- PtSe₄Sn (space group #12): PBE+D3(BJ) conventional cell volume 275.0 Å³, number of atoms in the cell 12
- wurtzite GaP (space group P63mc): PBE unit-cell volume 83.90 Å³, number of atoms in the cell 4, volume per atom 20.97 Å³
- Pt (space group Fm-3m): SCAN unit cell volume (4 atoms) 59.14 Å³
- ordered Zr₀.₅Ti₂.₅Zn₂ (space group #123): r2SCAN unit cell volume (10 atoms) 162.8 Å³
- Ag7MnF12 (space group P-1): r2SCAN+U unit cell volume 274.4 Å³, number of atoms in the cell 20
- Tb5BS4 (space group I4/m): r2SCAN+rVV10 conventional cell volume 417.8 Å³, number of formula units Z 2
- Ga4SnSb2Te (space group I-4): HSE06 conventional cell volume (16 atoms) 472.3 Å³
- F₁₈Ge₂NNaOTi₂ (space group #1): r2SCAN unit cell volume 331.0 Å³, number of atoms in the cell 25